First-principles data

EuMnO3 (Pnma); DFT-LDA; unit cell volume (20 atoms): 206.6 Å³
orthorhombic ZrTi9Ge6 (Amm2); r²SCAN; unit cell volume: 524.6 Å³; number of formula units Z: 2
Ca3NiCl8 (R-3m); r2SCAN+U+rVV10; unit cell volume (hexagonal axes, Z = 3): 922.0 Å³
PdPt5P (P4/mmm); r²SCAN; unit cell volume (7 atoms): 106.8 Å³